Calculated properties

Calculations on V2O3(SeO4)2 (C2/c, No. 15) with DD-r2SCANH with spin-orbit coupling yield a theoretical band gap of 4.69 eV.